Calculations on Cs2Cr2Cl5F in Cc, #9 with r2SCAN+U+rVV10 yield a largest altermagnetic splitting between spin-up and spin-down bands of 0.24 eV, an average AM spin splitting of 0.072 eV and an energy of the lowest non-altermagnetic order relative to the lowest altermagnetic order of 12.2 meV per magnetic atom.